Simulation summary

PET-OMAD-S (machine-learned potential) predicts that orthorhombic PbSnSTe [Pmm2] has a volume of the unit cell (4 atoms) of 116.8 Å³.
SCAN+rVV10 predicts that rhombohedral KRb2BiF6 [R3] has a volume of the unit cell (hexagonal axes, 30 atoms) of 624.5 Å³.
EAM (force field) gives Co5AgCu2 [Pm] a volume of the unit cell (Z = 1) of 97.37 Å³.
hybrid DFT (HSE06) gives rhombohedral BiCuSe2 [R-3m] a volume of the unit cell (hexagonal axes, 12 atoms) of 271.2 Å³.
PET-OMAD-S (machine-learned potential) predicts that tetragonal B2AsN [P-4m2] has a volume of the unit cell of 38.02 Å³, a number of formula units Z of 1 and a volume per atom of 9.505 Å³.
MACE-MPA-0+D3(BJ) (machine-learned potential) predicts that orthorhombic Ca2BiTaO6 [Amm2] has a volume of the unit cell (20 atoms) of 420.3 Å³.
DFT (r2SCAN) predicts that orthorhombic Y4SiGeS2 [Cmmm] has a volume of the unit cell of 372.2 Å³ and a number of formula units Z of 2.
DFT (PBEsol) predicts that tetragonal Sc3Mn2Pd [P4/mmm] has a volume of the unit cell (Z = 1) of 97.69 Å³.
MACE-MPA-0 (machine-learned potential) gives orthorhombic K2SnO3 [Pnma] a volume of the unit cell (24 atoms) of 445.1 Å³ and a volume per atom of 18.55 Å³.
DFT (r2SCAN) predicts that hexagonal HfB2 has a volume of the unit cell (Z = 1) of 29.57 Å³.
SevenNet-0 (machine-learned potential) gives trigonal LaAlSc2O6 [P-3m1] a volume of the unit cell of 133.4 Å³, a number of atoms in the cell of 10 and a volume per atom of 13.34 Å³.
DFT (PBEsol) gives CuInSTe [I212121] a volume of the unit cell (16 atoms) of 399.2 Å³.
DFT (r2SCAN) predicts that rhombohedral BaRh2Sn [R-3m] has a volume of the unit cell (hexagonal axes) of 304.0 Å³ and a number of formula units Z of 3.
DFT (r2SCAN) predicts that rhombohedral Sc4HfN5 [R-3m] has a volume of the unit cell (hexagonal axes, 30 atoms) of 342.3 Å³.
DFT (r2SCAN) predicts that orthorhombic Cr4TiMoN6 [Pmmn] has a volume of the unit cell (24 atoms) of 219.8 Å³ and a volume per atom of 9.160 Å³.
DFT (PBEsol) gives Al3P2As [Cc] a volume of the unit cell of 509.1 Å³ and a number of atoms in the cell of 24.
DFT (r2SCAN) gives Sr2CuH6 [I4/mmm] a volume of the unit cell of 201.1 Å³, a number of formula units Z of 2 and a volume per atom of 11.17 Å³.
DFT (PBE) predicts that monoclinic Cd3MnZn2O6 [Cm] has a volume of the unit cell (24 atoms) of 353.7 Å³ and a volume per atom of 14.74 Å³.
MS1 predicts that tetragonal Ti2SiC [P4/mmm] has a volume of the unit cell (4 atoms) of 53.44 Å³.
PET-MAD-S 1.6 (machine-learned potential) gives trigonal CsHgInCl6 [P312] a volume of the unit cell (Z = 1) of 309.6 Å³.
SevenNet-0 (machine-learned potential) gives YPO4 [I41/amd] a volume of the unit cell of 252.8 Å³ and a number of atoms in the cell of 24.
DFT (r2SCAN) gives hexagonal MgHf2Ta2C2 [P63/mmc] a volume of the unit cell of 225.0 Å³ and a number of formula units Z of 2.
PET-OMAD-S (machine-learned potential) gives tetragonal Zr4ZnGa [I422] a volume of the unit cell of 233.6 Å³, a number of atoms in the cell of 12 and a volume per atom of 19.46 Å³.
DFT (r2SCAN) gives tetragonal NaCaSi4 [I-4m2] a volume of the unit cell of 238.9 Å³ and a number of formula units Z of 2.